DFT (PBEsol) run on Ba3Sr5 (space group I4/mmm) finished: volume = 55.0 Å³ per atom